According to r2SCAN+rVV10, KIn4As3Se2 (space group P-4m2) has a unit cell volume (Z = 1) of 288.1 Å³.
At the r2SCAN meta-GGA level, LiAlSi (space group F-43m) shows a unit cell volume of 207.2 Å³, a number of atoms in the cell of 12 and a volume per atom of 17.27 Å³.
According to r2SCAN meta-GGA, Fe3Ge4As3 (space group Im-3m) has a volume of the conventional unit cell (40 atoms) of 578.4 Å³.
At the MACE-MPA-0 (machine-learned potential) level, SrZn5 (space group P6/mmm) shows a unit-cell volume (Z = 1) of 114.2 Å³.